Compound, Space group, System, Method, Remark, Mean electron effective mass [m_e]
C6H6N4O2, P-1, "+3% biaxial strain in the (001) plane, other dimensions held", rVV10, doubtful, 2.93
SrCaMgPAs, Cmc21, +2.4% biaxial strain in the (100) plane, mBEEF, -, 0.42
thermessaite (K2Al(SO4)F3), -, -, r2SCAN, -, 0.55
KNa3Al4Ge4O16, P21, -, r2SCAN, -, 0.46
Ba2YMoO6, P21/c, -, r2SCAN+U, -, 0.85
powellite (calcium molybdate), -, -0.8% equibiaxial strain in (100), HSE06, -, 2.39
Tb3CrSe6, Pnnm, -, r2SCAN, -, 0.42
Cd2HgZn2Te5, I-4m2, -, AM05, -, 0.05